{"formula": "BaZrN2", "sg": "P4/nmm", "case": "Zr vacancy (V_{Zr})", "xc": "r2SCAN with HSE06 band edges", "no. of unpaired electrons for defect charge +2": 0.00, "no. of unpaired electrons for defect charge +1": 1, "no. of unpaired electrons for defect charge -3": 1, "no. of unpaired electrons for defect charge -4": 0.00}
{"formula": "Zn4V2O9", "sg": "P21", "case": "Al on Zn's site, site 2a at 0.28 0.7 0.39", "xc": "r2SCAN with HSE06 band edges", "remark": "further charges may be stable", "no. of unpaired electrons for defect charge +1": 0.00, "no. of unpaired electrons for defect charge 0": 1}
{"formula": "MgZnSe2", "sg": "I-42d", "case": "Zn on Se's site", "xc": "r2SCAN+rVV10 with HSE06 band edges", "remark": "further charges may be stable", "no. of unpaired electrons for defect charge +4": 0.00, "no. of unpaired electrons for defect charge +2": 0.00, "no. of unpaired electrons for defect charge +1": 1, "no. of unpaired electrons for defect charge 0": 0.00, "no. of unpaired electrons for defect charge -1": 1}
{"formula": "marcasite-type FeP2", "case": "P-site C (C_{P})", "xc": "r2SCAN with HSE06 band edges", "remark": "further charges may be stable", "no. of unpaired electrons for defect charge +2": 1, "no. of unpaired electrons for defect charge 0": 1, "no. of unpaired electrons for defect charge -1": 0.00}
{"formula": "RbTi2Br9", "sg": "P2/c", "case": "Ti-site Nb (Nb_{Ti})", "xc": "r2SCAN+rVV10 with HSE06 band edges", "no. of unpaired electrons for defect charge +1": 0.00, "no. of unpaired electrons for defect charge 0": 1}
{"formula": "SrCuSeF", "sg": "P4/nmm", "case": "interstitial H", "xc": "r2SCAN with HSE06 band edges", "no. of unpaired electrons for defect charge +1": 0.00, "no. of unpaired electrons for defect charge 0": 1, "no. of unpaired electrons for defect charge -1": 0.00}
{"formula": "Y(BH4)3", "sg": "Fm-3c", "case": "interstitial Y", "xc": "r2SCAN with HSE06 band edges", "remark": "further charges may be stable", "no. of unpaired electrons for defect charge +3": 0.00, "no. of unpaired electrons for defect charge +2": 1, "no. of unpaired electrons for defect charge 0": 1}
{"formula": "Mg4SnSe6", "sg": "Cc", "case": "Mg on Sn's site", "xc": "r2SCAN+rVV10 with HSE06 band edges", "remark": "further charges may be stable", "no. of unpaired electrons for defect charge 0": 0.00, "no. of unpaired electrons for defect charge -1": 1, "no. of unpaired electrons for defect charge -2": 0.00}
{"formula": "tetragonal Sr2MgMoO6", "case": "Mg-on-Sr antisite (Mg_{Sr})", "xc": "r2SCAN with HSE06 band edges", "no. of unpaired electrons for defect charge +3": 1, "no. of unpaired electrons for defect charge +2": 0.00, "no. of unpaired electrons for defect charge 0": 0.00}
{"formula": "B-Ta2O5", "case": "Ta-site Si (Si_{Ta})", "xc": "r2SCAN with HSE06 band edges", "no. of unpaired electrons for defect charge +3": 2, "no. of unpaired electrons for defect charge -1": 0.00}
{"formula": "BaY2O4", "sg": "Pnma", "case": "Ba-site La (La_{Ba})", "xc": "r2SCAN with HSE06 band edges", "remark": "further charges may be stable", "no. of unpaired electrons for defect charge +1": 0.00, "no. of unpaired electrons for defect charge 0": 1}
{"formula": "beta-NaGaO2", "case": "Na-on-Ga antisite (Na_{Ga})", "xc": "r2SCAN with HSE06 band edges", "no. of unpaired electrons for defect charge -1": 1, "no. of unpaired electrons for defect charge -2": 0.00}
{"formula": "strontianite (SrCO3)", "sg": "Pnma", "case": "N on O's site, site 4c at 0.1 0.25 0.59", "xc": "r2SCAN with HSE06 band edges", "remark": "further charges may be stable", "no. of unpaired electrons for defect charge 0": 1, "no. of unpaired electrons for defect charge -1": 0.00}
{"formula": "Ag2Ti4O9", "sg": "C2/m", "case": "Ag vacancy (V_{Ag}), 4i Wyckoff site with reduced coordinates (0.02, 0, 0.38)", "xc": "r2SCAN with HSE06 band edges", "remark": "further charges may be stable", "no. of unpaired electrons for defect charge 0": 1, "no. of unpaired electrons for defect charge -1": 0.00}
{"formula": "Cd4ZnSe5", "sg": "R3m", "case": "Zn-site Fe (Fe_{Zn})", "xc": "r2SCAN+rVV10 with HSE06 band edges", "no. of unpaired electrons for defect charge +1": 5, "no. of unpaired electrons for defect charge 0": 4}
{"formula": "Mg2SnGeP4", "sg": "I-4", "case": "Mg vacancy, site 2a at 0 0 0", "xc": "r2SCAN with HSE06 band edges", "no. of unpaired electrons for defect charge +2": 0.00, "no. of unpaired electrons for defect charge +1": 1, "no. of unpaired electrons for defect charge 0": 0.00, "no. of unpaired electrons for defect charge -1": 1, "no. of unpaired electrons for defect charge -2": 0.00}